{"compound": "CdHfN2", "space_group": "R-3m, rhombohedral", "system": "+1.6% biaxial strain in the (0001) plane, other dimensions held", "method": "DFT (PBEsol)", "remark": "doubtful: two programs disagree under PBEsol", "ε(0)": 93.9}
{"compound": "BH6Li2N", "space_group": "R-3, rhombohedral", "method": "DFT (r2SCAN)", "ε(0)": 4.9}
{"compound": "Al2Ca3S6", "space_group": "R3, rhombohedral", "method": "DFT (PBEsol)", "ε(0)": 8.8}
{"compound": "Ga2MgS4", "space_group": "C2/c, monoclinic", "method": "DFT (PBEsol)", "ε(0)": 10.1}
{"compound": "AuCsSe2Te", "space_group": "C2/c, monoclinic", "method": "DFT (PBEsol)", "remark": "doubtful", "ε(0)": 14.2}
{"compound": "Br2I4InNaSr2", "space_group": "P1, triclinic", "method": "r2SCAN+D3(BJ)-ATM", "ε(0)": 8.8}
{"compound": "BaLa2O10Ti3", "space_group": "Cmcm, orthorhombic", "method": "DFT (r2SCAN)", "ε(0)": 76.5}
{"compound": "Br5CdClRbY", "space_group": "P1, triclinic", "system": "+1% uniaxial strain along [001]", "method": "DFT (r2SCAN)", "ε(0)": 6.6}
{"compound": "Au3CsS2", "space_group": "P-3m1, trigonal", "method": "r2SCAN and r2SCAN+rVV10", "ε(0)": 7.6}
{"compound": "4H-AlN", "space_group": "P63mc", "observed": "AlN (4-layer polytype, P63mc): static permittivity 8.3 (crystalline ALD film on 4H-SiC, Al/N = 1.2 by XPS, MIS capacitor)", "method": "DFT (r2SCAN)", "ε(0)": 8.1}
{"compound": "BaO2Zn", "space_group": "P3121, trigonal", "method": "DFT (r2SCAN)", "ε(0)": 13.6}
{"compound": "ordered Ba0.25Sr0.75MnO3", "space_group": "Im-3m, cubic", "method": "r2SCAN+U, with PBEsol+U's ε∞", "ε(0)": 183.9}
{"compound": "AgAlCr4S8", "space_group": "F-43m, cubic", "method": "r2SCAN and PBEsol+U", "ε(0)": 12.1}
{"compound": "AlAs4Ca3Ga", "space_group": "C2, monoclinic", "method": "DFT (PBEsol)", "remark": "doubtful", "ε(0)": 20.7}
{"compound": "RbScTe2", "space_group": "P63/mmc, hexagonal", "method": "DFT (PBEsol)", "remark": "doubtful", "ε(0)": 16.2}
{"compound": "CsNa2NbO4", "space_group": "I-42m, tetragonal", "system": "-3% biaxial strain in the (001) plane, other dimensions held", "method": "DFT (PBEsol)", "ε(0)": 6.3}
{"compound": "SrSnF6", "space_group": "P312", "method": "r2SCAN+D3(BJ)-ATM", "ε(0)": 6.2}
{"compound": "ZnMoO4", "space_group": "P-1", "observed": "static permittivity 8.67 (ceramic, microwave frequency)", "method": "HSE06+D3", "remark": "D3 may have made this false", "ε(0)": 8.3}
{"compound": "Ca2AsN3", "space_group": "Cmc21", "method": "DFT (PBEsol)", "ε(0)": 11.7}
{"compound": "PuBr3-type Cl3Dy", "method": "r2SCAN and r2SCAN+rVV10", "ε(0)": 8.0}
{"compound": "ordered Ba0.2Sr0.8O", "space_group": "C2/m, monoclinic", "method": "r2SCANh", "ε(0)": 20.3}
{"compound": "Cl4Na2Zn", "space_group": "Pnma, orthorhombic", "method": "DFT (r2SCAN)", "ε(0)": 4.7}
{"compound": "MnMoN4Sr2", "space_group": "Pmmn, orthorhombic", "method": "r2SCAN and HSE06", "ε(0)": 16.5}
{"compound": "CrSbSe3", "space_group": "Pnma, orthorhombic", "method": "r2SCAN+rVV10 and PBEsol+U", "ε(0)": 34.3}